Simulation summary

Ca$_3$CeAgV$_3$O$_{13}$ (P$\bar{1}$)
functional: r²SCAN+U
unit cell volume (Z = 2): 565.3 Å³

CaAgMgSi$_2$ (I$\bar{4}$m2)
functional: r²SCAN
unit-cell volume (Z = 2): 198.2 Å³

GeSi2N4 (P21/m)
functional: GGA-PBE
cell volume (Z = 2): 159.6 Å³

D8m V$_5$Si$_3$
functional: r²SCAN
cell volume V (Z = 4): 410.6 Å³
volume per atom: 12.83 Å³

Ca$_3$Ag$_2$F$_8$ (P2/m)
functional: r²SCAN+D3(BJ)-ATM
volume of the conventional unit cell: 232.6 Å³
number of atoms in the cell: 13

AuInMoS$_4$ (P2)
functional: r²SCAN+rVV10
unit-cell volume: 639.5 Å³
number of atoms in the cell: 28
volume per atom: 22.84 Å³

α-MnSO$_4$
functional: r²SCAN
volume of the conventional unit cell: 289.5 Å³
number of atoms in the cell: 24
volume per atom: 12.06 Å³

Hf$_2$GeAs$_3$ (P$\bar{4}$m2)
functional: HSE06
unit cell volume (6 atoms): 111.1 Å³

rhombohedral PrAlO$_3$
functional: r²SCAN
unit-cell volume (hexagonal axes, 30 atoms): 318.1 Å³
volume per atom: 10.60 Å³

IrCu (R$\bar{3}$m)
functional: r²SCAN
unit cell volume (hexagonal axes, Z = 3): 78.60 Å³

Si4GeC3 (P-43m)
functional: GGA-PBE
unit-cell volume: 102.8 Å³
number of formula units Z: 1
volume per atom: 12.85 Å³

ZrMn$_4$Ni$_{15}$ (P4/mmm)
functional: r²SCAN
volume of the unit cell (20 atoms): 230.6 Å³

Sr$_3$Zn$_2$Sn$_2$ (Immm)
functional: BEEF-vdW
cell volume (14 atoms): 451.4 Å³

Zn2TiSnN4 (Pmn21)
functional: r²SCAN
cell volume (16 atoms): 203.0 Å³

Sr3Al2Cd4 (C2/m)
functional: LDA
volume of the conventional unit cell: 463.5 Å³
number of formula units Z: 2

PNO (Cc)
functional: GGA-PBEsol
conventional cell volume: 152.7 Å³
number of atoms in the cell: 12

SnSi$_5$ (C222)
functional: GGA-PBEsol
unit-cell volume (Z = 4): 530.4 Å³

CoNi$_2$Al$_3$ (Cmmm)
functional: GGA-PBEsol
unit cell volume (Z = 2): 139.0 Å³

L12 ZrPt$_3$
functional: optB88-vdW
unit cell volume (4 atoms): 66.40 Å³

LiO$_8$ (F222)
functional: rVV10
unit cell volume (36 atoms): 364.6 Å³

TaVS5 (I4mm)
functional: r²SCAN
volume of the unit cell: 440.3 Å³
number of atoms in the cell: 14

VO (C2/m)
functional: r²SCAN
cell volume (20 atoms): 197.4 Å³
volume per atom: 9.870 Å³

Sr$_2$Ag$_2$AsSb (Amm2)
functional: r²SCAN
unit cell volume: 322.2 Å³
number of formula units Z: 2

HgPd$_3$S$_4$ (Pm$\bar{3}$n)
functional: r²SCAN
unit-cell volume: 294.1 Å³
number of formula units Z: 2
volume per atom: 18.38 Å³